Computed values

| formula | symmetry | functional | result |
|---|---|---|---|
| La7ScAl8O24 | Pm-3m | DFT-r2SCAN | unit cell volume 427.6 Å³; number of formula units Z 1 |
| In2AlBN4 | Pm | DFT-r2SCAN | cell volume V 91.62 Å³; number of formula units Z 1 |